First-principles data

crystal & symmetry & case & method & result \\
\hline
HfTiC & Pmmn & - & DFT (r2SCAN) & permittivity at 633 nm (ε1) 3.4; permittivity at 633 nm (ε2) 15 \\
MgAl2Se4 & P-42m & - & DFT (LDA) & volume 24.1 Å³ per atom \\
scandium indium yttrium nitride (Sc$_{4}$InYN$_{6}$) & C2/m & - & SCAN+rVV10 & calculated smallest direct gap 1.840 eV \\
GaOF & Fddd & - & DFT (r2SCAN) & field gradient Vzz (Ga) 5.81 ×10²¹ V/m²; field gradient's asymmetry (Ga) 0.79; quadrupole coupling size (Ga) 24.0 MHz; highest NQR line (Ga) 13.2 MHz; field gradient Vzz (O) -0.46 ×10²¹ V/m²; field gradient's asymmetry (O) 0.07 \\
C$_{20}$H$_{10}$Cl$_{2}$N$_{2}$ & C2/c & - & r2SCAN+rVV10 & energy above hull 284 meV/atom; cohesive energy 5.56 eV/atom; density 1.61 g/cm³ \\
Sr-Ag-Ga compound Sr$_{2}$Ag$_{2}$Ga & C2/m & - & DFT (r2SCAN) & field gradient Vzz (Ga) 4.37 ×10²¹ V/m²; field gradient's asymmetry (Ga) 0.03; quadrupole coupling size (Ga) 18.1 MHz; highest NQR line (Ga) 9.03 MHz \\
strontium manganese nickel arsenide (Sr$_{2}$MnNi$_{3}$As$_{4}$) & P$\bar{4}$m2 & - & DFT (r2SCAN) & shear modulus 49.6 GPa; Young's modulus 125 GPa; Poisson ratio 0.26; density 6.54 g/cm³; hydrostatic bulk modulus 87.9 GPa; universal anisotropy index 0.23 \\
CrB$_{4}$(001)/rhombohedral MoS$_{2}$(0001) & - & - & r2SCAN+rVV10 & shortest distance across 2.43 Å; interface dipole -0.19 eV \\
hexagonal MoTe$_{2}$(0001)/Cu$_{2}$O(111) & - & - & r2SCAN+rVV10 & work of separation 0.655 J/m²; shortest distance across 2.62 Å; interface dipole -0.656 eV \\
Sc-Cr-Rh-Al compound ScCrRh$_{4}$Al$_{2}$ & P4/mmm & - & r2SCAN + spin-orbit coupling & magnetic anisotropy constant 0.23 MJ/m³; magnetic anisotropy energy 0.17 meV per magnetic atom \\
indium aluminum telluride (InAlTe$_{3}$) & P2$_{1}$/c & (010) face, 4.1 Å slab & DFT-PBEsol & surface energy 0.27 J/m² \\
lanthanum yttrium antimonide (LaY$_{2}$Sb$_{3}$) & P$\bar{3}$m1 & - & r2SCAN+rVV10 & bulk modulus 63 GPa \\
B1 scandium(III) nitride & - & C$_{\mathrm{N}}$, under the most favorable growth conditions for the defect & r2SCAN with HSE06 band edges & formation energy with Fermi level at valence band top (charge 0) 1.48 eV; formation energy with Fermi level at valence band top (charge -1) 1.48 eV \\
rubidium zirconium bromide (Rb$_{2}$ZrBr$_{8}$) & C2/m & - & hybrid DFT (HSE06) & calculated band gap 2.92 eV \\
Sc$_{3}$SiTeSe & Imm2 & - & HISS & volume 22.0 Å³ per atom \\
SrScHfPt2 & I-4m2 & - & DFT-PBEsol & energy of formation -0.87 eV per atom \\